First-principles data

| compound | space group | theory | result |
|---|---|---|---|
| CdHfO3 | R-3 | DFT-r2SCAN | cell volume V (hexagonal axes, 30 atoms) 393.7 Å³; volume per atom 13.12 Å³ |
| VNiSi | P63/mmc | DFT-PBEsol | conventional cell volume 70.25 Å³; number of atoms in the cell 6 |